Simulation summary

1. CuGaSe2(101) with a TlInSe2(211) overlayer: r2SCAN+rVV10 ideal work of separation 0.645 J/m^2, shortest interfacial contact distance 2.47 Å, interfacial dipole -0.610 eV
2. Zn(0001) on rock salt-structured TiN(001): r2SCAN+rVV10 ideal work of separation 1.19 J/m^2, adhesion work (no more than twice the surface energy of the metal) 1.15 J/m^2, equilibrium wetting angle θ_eq 0 °, equilibrium interface separation d_eq 2.66 Å
3. I4/mcm CuAl2(110) on Pm-3m Ti3AlN(100): r2SCAN+rVV10 ideal work of separation 2.72 J/m^2, shortest interfacial contact distance 2.47 Å, contact potential difference Φ(CuAl2) − Φ(Ti3AlN) 0.315 eV
4. MoSi2(001) with a NiSi(001) overlayer: r2SCAN+rVV10 ideal work of separation 3.05 J/m^2, shortest interfacial contact distance 2.28 Å, contact potential difference Φ(NiSi) − Φ(MoSi2) -0.03 eV
5. Th(100) with a TiAl(110) overlayer: r2SCAN+rVV10 ideal work of separation 2.44 J/m^2, shortest interfacial contact distance 2.97 Å, contact potential difference Φ(TiAl) − Φ(Th) 0.576 eV
6. monoclinic Al2O3(100) with a CoAl(110) overlayer: r2SCAN+rVV10 (remark: this method failed a lab check: work of separation) ideal work of separation 0.487 J/m^2
7. YCrO3(001) with a cubic GaN(110) overlayer: r2SCAN+rVV10 ideal work of separation 2.62 J/m^2, shortest interfacial contact distance 1.86 Å, interfacial dipole 1.11 eV
8. MgO2H2(0001) with a rhombohedral InSe(0001) overlayer: r2SCAN+rVV10 ideal work of separation 0.21 J/m^2, shortest interfacial contact distance 2.49 Å, interfacial dipole 0.20 eV